Computed values

Formula; Theory; Calculated difference between the minimum direct gap and the fundamental gap with the optimally tuned hybrid functional [eV]
tetragonal silver indium diselenide; an optimally tuned hybrid (PBE-based, with a spin-orbit correction); 0.00
double perovskite Ba2MgTeO6; an optimally tuned hybrid (PBE-based, with a spin-orbit correction); 0.00